Crystal & Space group & Functional & Energy above hull [meV/atom] & Cohesive energy [eV/atom] & States at Fermi level [per eV per atom] & Unenhanced Sommerfeld coefficient [mJ/(mol K²)] & Density [g/cm³] \\
\hline
BaVN3 (barium vanadium nitride) & Cmcm, No. 63 & r2SCAN & 65 & 5.21 & 0.12 & 1.45 & 4.90 \\